DFT results

InRhFeTi (space group #216) | r2SCAN meta-GGA | 3d-projected electron count per Ti site in the occupied bands: 2.8 | EF-referenced center of mass of the occupied Ti 3d partial DOS: -1.88 eV | 3d-projected electron count per Fe site in the occupied bands: 6.8 | EF-referenced center of mass of the occupied Fe 3d partial DOS: -2.00 eV | 4d-projected electron count per Rh site in the occupied bands: 8.4 | EF-referenced center of mass of the occupied Rh 4d partial DOS: -2.79 eV
NaAg2PuBr6 (space group R-3) | r2SCAN+rVV10 shifted to the HSE06 gap | energy at which direct absorption first reaches 1 per micrometre: 4.01 eV | calculated absorption threshold measured from the band-gap energy: 0.73 eV | energy at which direct absorption first reaches 10 per micrometre: 5.66 eV | direct absorption coefficient at 589 nm: 0.00 per μm | theoretical maximum power conversion efficiency of a 0.5 μm thick solar cell from direct absorption: 0.5 %